Simulation summary

MnP2 (No. 58) was studied in r2SCAN meta-GGA, where its E_form equals -0.40 eV/atom.
Within r2SCAN+rVV10, In2AlF5 (No. 107) is found to have an E_form of -2.75 eV/atom.